Y3Ni2Sn2 (No. 71) by DFT (r2SCAN) -> energy above the ground-state hull 78 meV/atom, cohesive energy of the solid 4.65 eV/atom, total DOS at the Fermi energy 0.46 per eV per atom, bare Sommerfeld coefficient 7.63 mJ/(mol K²), calculated density 6.31 g/cc, formation enthalpy with spin-orbit coupling -0.624 eV/atom
Ti3Ni4In (No. 123) by DFT (r2SCAN) -> energy above the ground-state hull 94 meV/atom, cohesive energy of the solid 4.73 eV/atom, total DOS at the Fermi energy 0.94 per eV per atom, bare Sommerfeld coefficient 17.68 mJ/(mol K²), calculated density 7.43 g/cc
Ga3Bi (No. 99) by DFT (r2SCAN) -> energy above the ground-state hull 165 meV/atom, cohesive energy of the solid 2.55 eV/atom, total DOS at the Fermi energy 0.40 per eV per atom, bare Sommerfeld coefficient 3.76 mJ/(mol K²), calculated density 7.67 g/cc, formation enthalpy with spin-orbit coupling 0.161 eV/atom
melt-quenched amorphous gallium-tellurium (23 at.% Ga and 77 at.% Te) by r2SCAN+rVV10 (remark: a learned potential made the glass) -> vibrational entropy at 300 K 5.69 k_B per atom, zero-point energy per atom 19.8 meV/atom
Ag4GeSb3Te8 (No. 166) by r2SCAN+rVV10 -> energy above the ground-state hull 13 meV/atom, cohesive energy of the solid 2.91 eV/atom, total DOS at the Fermi energy 0.26 per eV per atom, bare Sommerfeld coefficient 9.6 mJ/(mol K²), calculated density 7.25 g/cc, formation enthalpy with spin-orbit coupling -0.083 eV/atom
Ca2N2S (No. 15) by DFT (r2SCAN) -> heat capacity C_v at 50 K 19.5 J/(mol K), heat capacity C_v at 100 K 58.5 J/(mol K), heat capacity C_v at 200 K 94.5 J/(mol K), heat capacity C_v at 298 K 106.0 J/(mol K), heat capacity C_v at 600 K 116.5 J/(mol K), heat capacity C_v at 1000 K 121.0 J/(mol K)
La2MgPd4Al3 (No. 115) by DFT (r2SCAN) -> energy above the ground-state hull 22 meV/atom, cohesive energy of the solid 4.50 eV/atom, total DOS at the Fermi energy 0.68 per eV per atom, bare Sommerfeld coefficient 16.1 mJ/(mol K²), calculated density 6.66 g/cc
K2LiVO4 (No. 12) by DFT (r2SCAN) -> phonon entropy S_ph(50 K) 18.4 J/(mol K), phonon entropy S_ph(100 K) 60.0 J/(mol K), phonon entropy S_ph(200 K) 134.4 J/(mol K), phonon entropy S_ph(298 K) 192.0 J/(mol K), phonon entropy S_ph(600 K) 312.0 J/(mol K), phonon entropy S_ph(1000 K) 409.6 J/(mol K)
Zr4Si4Se3S (No. 107) by DFT (PBEsol) -> mean linear expansion coefficient α at 300 K 8.185 ×10⁻⁶ K⁻¹, Grüneisen coefficient at a temperature of 300 K 1.310, heat capacity at constant pressure (300 K) 271.9 J/(mol K), third-law entropy at 298.15 K 310.2 J/(mol K)
Sc5Ni3 (No. 193) by DFT (r2SCAN) -> energy above the ground-state hull 58 meV/atom, cohesive energy of the solid 4.57 eV/atom, total DOS at the Fermi energy 0.94 per eV per atom, bare Sommerfeld coefficient 17.76 mJ/(mol K²), calculated density 4.65 g/cc
WNi4 (I4/m) by PET-OMAD-S (machine-learned potential) -> mean linear expansion coefficient α at 300 K 9.416 ×10⁻⁶ K⁻¹, Grüneisen coefficient at a temperature of 300 K 1.992, heat capacity at constant pressure (300 K) 117.60 J/(mol K), third-law entropy at 298.15 K 144.55 J/(mol K) [experiment: heat capacity = 29 cal/(mol K) (298 K)]
La4CoPd (No. 15) by DFT (r2SCAN) -> energy above the ground-state hull 77 meV/atom, cohesive energy of the solid 4.34 eV/atom, total DOS at the Fermi energy 1.09 per eV per atom, bare Sommerfeld coefficient 15.36 mJ/(mol K²), calculated density 6.58 g/cc
La3CuSnSe7 (No. 173) by r2SCAN+rVV10 -> heat capacity C_v at 50 K 125 J/(mol K), heat capacity C_v at 100 K 222 J/(mol K), heat capacity C_v at 200 K 275 J/(mol K), heat capacity C_v at 298 K 288 J/(mol K), heat capacity C_v at 600 K 296 J/(mol K), heat capacity C_v at 1000 K 299 J/(mol K)
PuSF (No. 129) by DFT (r2SCAN) -> energy above the ground-state hull 0.0 meV/atom, cohesive energy of the solid 5.43 eV/atom, total DOS at the Fermi energy 0.18 per eV per atom, bare Sommerfeld coefficient 1.29 mJ/(mol K²), calculated density 9.26 g/cc, formation enthalpy with spin-orbit coupling -3.020 eV/atom
ordered W1.5Mo0.5Cr(1 1 0) surface (No. 123), film 8.6 angstroms in thickness by PBEsol+DMFT -> Sommerfeld constant 8.079 mJ/(mol K²)
AuNi2IO6 (R3) by PBEsol+DMFT -> Sommerfeld constant 27.22 mJ/(mol K²)
V3Al (No. 123), (100) in-plane biaxial strain of -1.6% by PBEsol+DMFT -> Sommerfeld constant 8.828 mJ/(mol K²)
NaNi4H8 (No. 12) by r2SCAN, harmonic -> r²SCAN-calculated S_vib at 298 K 191 J/(mol K), max. phonon frequency at q = 0 (r2SCAN, without NAC) 1304 cm⁻¹, largest imaginary phonon frequency (r2SCAN, given as negative, 0 if none) 0 cm⁻¹, r2SCAN frequency of the lowest optical mode at Γ (negative values denote imaginary frequencies) 25 cm⁻¹, average phonon frequency ⟨ω⟩ calculated with r2SCAN 740 cm⁻¹, DFT-r2SCAN zero point energy 137.6 meV/atom
Sc4Zr3O12 (No. 2) by DFT (r2SCAN) -> heat capacity C_v at 50 K 36 J/(mol K), heat capacity C_v at 100 K 125 J/(mol K), heat capacity C_v at 200 K 279 J/(mol K), heat capacity C_v at 298 K 359 J/(mol K), heat capacity C_v at 600 K 439 J/(mol K), heat capacity C_v at 1000 K 462 J/(mol K)
SrTl (No. 221) by DFT (r2SCAN) -> energy above the ground-state hull 0.0 meV/atom, cohesive energy of the solid 2.46 eV/atom, total DOS at the Fermi energy 0.52 per eV per atom, bare Sommerfeld coefficient 2.46 mJ/(mol K²), calculated density 7.22 g/cc, formation enthalpy with spin-orbit coupling -0.574 eV/atom
CsO3I (R3m) by DFT (PBEsol) -> third-law entropy at 298.15 K 161.35 J/(mol K) [experiment: CsO3I (phase not stated): standard entropy = 167 J/(mol K) (298 K)]
Sc2Ti2Sn2O (No. 139) by PBEsol+DMFT -> Sommerfeld constant 18.074 mJ/(mol K²)
Li4ScNp3S8 (No. 166) by DFT (r2SCAN) -> energy above the ground-state hull 40 meV/atom, cohesive energy of the solid 4.85 eV/atom, total DOS at the Fermi energy 0.01 per eV per atom, bare Sommerfeld coefficient 0.3 mJ/(mol K²), calculated density 5.20 g/cc, formation enthalpy with spin-orbit coupling -1.878 eV/atom
orthorhombic CrB, strained +4.5% in shear between [001] and [100] by PBEsol+DMFT -> Sommerfeld constant 4.100 mJ/(mol K²)
Bi3InSe6 (No. 160) by r2SCAN+rVV10 -> phonon entropy S_ph(50 K) 81 J/(mol K), phonon entropy S_ph(100 K) 196 J/(mol K), phonon entropy S_ph(200 K) 349 J/(mol K), phonon entropy S_ph(298 K) 445 J/(mol K), phonon entropy S_ph(600 K) 617 J/(mol K), phonon entropy S_ph(1000 K) 744 J/(mol K)
Ta2TiSiC4 (No. 156), (10-10) in-plane biaxial strain of -1% by PBEsol+DMFT -> Sommerfeld constant 11.296 mJ/(mol K²)
V2Ni5Ir2 (No. 2) by DFT (r2SCAN) -> energy above the ground-state hull 83 meV/atom, cohesive energy of the solid 5.42 eV/atom, total DOS at the Fermi energy 1.00 per eV per atom, bare Sommerfeld coefficient 21.15 mJ/(mol K²), calculated density 12.1 g/cc, formation enthalpy with spin-orbit coupling -0.217 eV/atom
YBr3 (R-3) by r2SCAN+rVV10 -> phonon entropy S_ph(50 K) 37.6 J/(mol K), phonon entropy S_ph(100 K) 82.4 J/(mol K), phonon entropy S_ph(200 K) 142.4 J/(mol K), phonon entropy S_ph(298 K) 180.0 J/(mol K), phonon entropy S_ph(600 K) 248.8 J/(mol K), phonon entropy S_ph(1000 K) 299.6 J/(mol K)
SrMg2Cu9 (P63/mmc) by DFT (r2SCAN) -> energy above the ground-state hull 3 meV/atom, cohesive energy of the solid 3.44 eV/atom, total DOS at the Fermi energy 0.36 per eV per atom, bare Sommerfeld coefficient 10.2 mJ/(mol K²), calculated density 6.63 g/cc
Zr2Rh5Sn (No. 55) by DFT (r2SCAN) -> energy above the ground-state hull 0.0 meV/atom, cohesive energy of the solid 6.12 eV/atom, total DOS at the Fermi energy 0.44 per eV per atom, bare Sommerfeld coefficient 8.24 mJ/(mol K²), calculated density 10.59 g/cc, formation enthalpy with spin-orbit coupling -0.881 eV/atom
V3Se2 (I4/mmm) by PBEsol+DMFT -> Sommerfeld constant 9.070 mJ/(mol K²)
LaRh2GeN (Cmcm) by DFT (r2SCAN) -> energy above the ground-state hull 74 meV/atom, cohesive energy of the solid 5.54 eV/atom, total DOS at the Fermi energy 0.71 per eV per atom, bare Sommerfeld coefficient 8.35 mJ/(mol K²), calculated density 8.82 g/cc